{"formula": "K2SnF6", "sg": "Fm-3m", "xc": "r2SCAN", "cell volume (36 atoms) [Å³]": 592.8}
{"formula": "CsKMgS2", "sg": "P-4m2", "xc": "PBEsol", "cell volume [Å³]": 149.0, "number of formula units Z": 1, "volume per atom [Å³]": 29.80}
{"formula": "Mn2GeO4", "sg": "Pbam", "xc": "r2SCAN+rVV10", "remark": "not the ground state", "cell volume (14 atoms) [Å³]": 143.2}
{"formula": "RaSrPdO2F2", "sg": "I4mm", "xc": "r2SCAN", "cell volume [Å³]": 233.8, "number of formula units Z": 2, "volume per atom [Å³]": 16.70}